DFT results

Compound & Space group & Functional & Maximum electronic contribution to the Pockels coefficient [pm/V] \\
\hline
Hf₂As₂O₁₂S & Cc, #9 & DFT (r2SCAN) & 0.21 \\
Pb₄SeBr₆ & Imm2, #44 & r2SCAN and r2SCAN+rVV10 & 0.94 \\
Bi₂WO₆ (bismuth tungsten oxide) & Aea2, #41 & DFT (r2SCAN) & 1.26 \\